Calculations on In3AsSe2S [No. 160] with HSE06 with spin-orbit coupling yield an excess of the least direct gap over the band gap by HSE06 with spin-orbit coupling of 0.01 eV and a narrowing of HSE06's band gap by spin-orbit coupling of 0.13 eV.